hybrid DFT (HSE06) gives Ga on Si's site next to a vacancy of C in 4H-SiC [P63mc] a total magnetic moment in charge state +1 of 0 Bohr magnetons, a total magnetic moment in charge state 0 of 1 Bohr magnetons and a total magnetic moment in charge state -1 of 0 Bohr magnetons.

DFT (r2SCAN) gives orthorhombic La2AcGaN4 [Cmcm] an electron density-of-states effective mass of 0.46 m_e, an effective DOS Nc (T = 300 K) of 8e+18 cm⁻³, an energy separation between the two lowest conduction bands of 0.45 eV, a hole effective mass mp* of 2.6 m_e, a valence band DOS mass of 6.2 m_e and a VB effective density of states at room temperature of 3.9e+20 cm⁻³.

DFT (r2SCAN) gives orthorhombic ScRuP [Pnma] a DOS at the Fermi level of 0.33 per eV per atom.

r2SCAN+rVV10 predicts that trigonal YCuTe2 [P3m1] has a theoretical min. direct gap of 1.61 eV.

DFT (r2SCAN) predicts that the (100) facet of monoclinic Sr2Pt(OH)8 [P21/c] (outermost layer H, subsurface O, H and O) has an isotropic surface stress f (tensile positive) of 0.4 N/m.

rev-vdW-DF2 gives rhombohedral Al2B3N3P2 [R3m] a formation enthalpy of -0.48 eV/atom.

DFT (r2SCAN) gives hexagonal Ta4ZnC2As [P-6m2] a reflectivity (450 nm) of 47 %, a reflectivity (550 nm) of 49 %, a reflectivity (633 nm) of 52 % and a reflectivity (650 nm) of 53 %.

PET-OMat-S (machine-learned potential) gives tetragonal Pt5SnSb [P4/mmm] a lowest ω_opt(Γ) (< 0 if imaginary) of 60.45 1/cm.

DFT (r2SCAN) gives the (10-10) facet of hexagonal SmPdP [P63/mmc] (outermost layer half a layer of Sm, subsurface PdP) an outward relaxation of surface Sm atoms relative to the slab center of -0.41 Å.

DFT (r2SCAN) predicts that the (101) facet of tetragonal LaCoGe [I41md] has a specific surface energy of 1.24 J/m^2.

DFT (r2SCAN) gives monoclinic ordered In0.5Ga0.5 [C2/m] an ε2 at 3 eV excluding the intraband (Drude) term of 8.4 and an ε2 at 5 eV excluding the intraband (Drude) term of 2.0.

DFT (r2SCAN) predicts that orthorhombic SrWON2 [Pca21] (calculated at 600 K) has a lattice thermal conductivity κL of an individual 100 nm crystallite along the a axis of 3.2 W/(m·K), a κL along b in a single 100 nm grain of 3.0 W/(m·K) and a κL along c in a single 100 nm grain of 2.6 W/(m·K).